First-principles data

| Crystal | Symmetry | Method | E_form [eV/atom] |
|---|---|---|---|
| W₂HI₅ | Amm2 | r²SCAN+U+rVV10 | -0.07 |
| Ta₂HSe₄ | R3m | r2SCAN | -0.89 |
| tin niobium sulfide (SnNbS₂) | P6₃/mmc | PBE | -0.90 |
| B₃P₂Sb | Imm2 | PET-OMat-S (machine-learned potential) | -0.08 |
| Mg-Au compound MgAu₂ | Fd3̄m | PW91 | -0.33 |
| molybdenum beryllium boride (MoBeB) | I4₁md | r2SCAN | -0.37 |
| magnesium cobalt oxide (MgCoO₂) | R3̄m | r²SCAN+U | -2.14 |
| LaPdCd | P-62m | r2SCAN | -0.73 |